Simulation summary

With hybrid DFT (HSE06), we obtain for triclinic C₁₈H₃₆N₈O₈S₂ (P1̄, triclinic) a theoretical band gap of 4.39 eV.

With r²SCAN+rVV10, we obtain for rhombohedral La₈Ir₃PdTe₄ (R3̄m, rhombohedral) a states at Fermi level with spin-orbit coupling of 0.81 per eV per atom.

Calculations on orthorhombic Ti₃Ta (Imm2, orthorhombic) with DFT (r2SCAN) yield a magnetic moment of 0.00 μB/atom.

With r²SCAN+U+rVV10, we obtain for monoclinic MnH₂Cl₆ (C2/c, monoclinic) an other spins edge below the valence band top of 0.03 eV and an other spins edge above the conduction band bottom of 1.80 eV.

With DFT (r2SCAN), we obtain for orthorhombic MnPd₄In (Cmcm, orthorhombic) a formation energy of -0.49 eV/atom.

With hybrid DFT (HSE06), we obtain for La on Zr's site next to Ta on Hf's site in HfZrO4 (Pc) (an ordered alloy) (remark: some electrons of La_Zr–Ta_Hf(-4) may be the host's own; some electrons of Ta_Hf(-4) may be the host's own) a binding energy (positive if they attract) (Fermi level at the conduction band's bottom) of -0.04 eV.

Calculations on monoclinic PdV₂S₆ (C2/m, monoclinic) with r²SCAN+rVV10 (remark: metallic, and in good metals electrons carry most of the heat) yield a bulk over shear modulus of 1.77, a longitudinal sound speed of 4.52 km/s, a transverse sound speed of 2.57 km/s, a mean sound speed of 2.86 km/s, a Debye temperature of 327 K and a minimum lattice thermal conductivity of 0.80 W/(m K).

With DFT (r2SCAN), we obtain for AgSbSe2 (R-3m) a colour CIELAB (L*) of 82, a colour CIELAB (a*) of 2, a colour CIELAB (b*) of -4 and a colour CIELAB (C*) of 5.

With DFT (r2SCAN), we obtain for Ba4MgSi2N6 (Fddd) a theoretical least direct gap of 2.08 eV.

Calculations on Mo2Ga2C (P63/mmc) with SevenNet-l3i5 (machine-learned potential) (remark: without LO-TO splitting) yield a highest zone-center phonon of 577 cm-1.

Calculations on a fluorine-for-oxygen substitution in ceria (cerium(IV) oxide) (Fm3̄m, cubic) (at the chemical potential limit most favorable to the defect) with r²SCAN with HSE06 band edges (remark: further charges may be stable) yield a formation energy with Fermi level at valence band top (charge +1) of -2.95 eV and a formation energy with Fermi level at valence band top (charge 0) of 0.11 eV.

With r²SCAN+rVV10, we obtain for MgGa2Se4 (R-3m) an energy above hull of 11 meV/atom, a cohesive energy of 3.58 eV/atom and a density of 4.74 g/cm³.

Calculations on rhombohedral Ru₃IrTe₆Se₂ (R3̄, rhombohedral) with DFT (r2SCAN) yield a formation energy of -0.35 eV/atom.

Calculations on tetragonal ScTi₂Mn (P4/nmm, tetragonal) with DFT (r2SCAN) yield a largest atomic moment of 3.88 μB, a magnetisation of 0.02 T and a size of the spin polarisation at Fermi level of 61 %.

Calculations on monoclinic ScMoO₂ (C2/c, monoclinic) with spin-polarised G0W0 from HSE06 yield a margin from the conduction edge up to the lowest empty d level by G0W0 from HSE06 of 1.05 eV.

Calculations on a substitutionally disordered alloy of GaSb₀.₃₇₈As₀.₆₂₂ (F4̄3m, cubic) with r²SCAN+rVV10 yield a formation energy of -0.33 eV/atom.

Calculations on MoIr5Si4 (P4/mmm) with DFT (r2SCAN) yield a formation energy of -0.36 eV/atom.

Calculations on monoclinic Sc₅Co (C2/m, monoclinic) with DFT (r2SCAN) yield a bulk modulus of 61 GPa.

Calculations on Im-3m Ta(110) on Pnma Cr3C2(001) with r²SCAN+rVV10 yield a work of separation of 5.75 J/m², a shortest distance across of 2.30 Å and a contact potential of 0.203 eV.

With DFT (r2SCAN), we obtain for tetragonal ScFeRhSi₂ (I4̄m2, tetragonal) a mean Bader basin volume (Sc) of 11.3 Å³, a mean Bader basin volume (Fe) of 13.4 Å³, a mean Bader basin volume (Rh) of 19.9 Å³ and a mean Bader basin volume (Si) of 14.6 Å³.

Calculations on cubic CaSc₂O₄ (calcium scandium oxide) (Fd3̄m, cubic) (at T = 600 K) with DFT (r2SCAN) yield a lattice thermal conductivity of 6.5 W/(m K), an isotopically pure lattice thermal conductivity of 6.5 W/(m K), a lattice thermal conductivity in 100 nm grains of 4.9 W/(m K), a lattice thermal diffusivity of 2.2 mm²/s, an isochoric heat capacity of 2.91 MJ/(m³ K) and a heat capacity weighted anharmonic linewidth percent of frequency of 4.1.

Calculations on tetragonal YCoRu₂C (P4/mmm, tetragonal) with DFT (r2SCAN) yield a mean Bader charge (Y) of 1.63 e, a mean Bader charge (Co) of 0.18 e, a mean Bader charge (Ru) of -0.33 e and a mean Bader charge (C) of -1.15 e.

With r²SCAN+rVV10, we obtain for amorphous In47Ga37Zn16 oxide (remark: a learned potential made the glass) a density of 6.10 g/cm³.

Calculations on tetragonal TiNi₉Sb₂ (P4/mmm, tetragonal) with DFT (r2SCAN) yield an electrons per atom (filled shells, Sb 5p) of 3.6 and a band centre from the Fermi level (filled shells, Sb 5p) of -5.54 eV.